First-principles data

[GGA-PBEsol] nickel germanide (NiGe) (P2₁3, #198): minimum optical phonon frequency ω_min at the Γ point (imaginary modes negative) = 80.83 1/cm, mean linear expansion coefficient α at 300 K = 16.82 ×10⁻⁶ K⁻¹, Grüneisen coefficient at a temperature of 300 K = 2.492, constant-pressure heat capacity (Cp) at 300 K = 49.94 J/(mol K), S(298.15 K) = 70.70 J/(mol K)
[GGA-PBEsol] NbBaNO₂ (P4mm, #99): minimum optical phonon frequency ω_min at the Γ point (imaginary modes negative) = 130.4 1/cm, mean linear expansion coefficient α at 300 K = 7.465 ×10⁻⁶ K⁻¹, Grüneisen coefficient at a temperature of 300 K = 0.952, constant-pressure heat capacity (Cp) at 300 K = 101.25 J/(mol K), S(298.15 K) = 116.05 J/(mol K)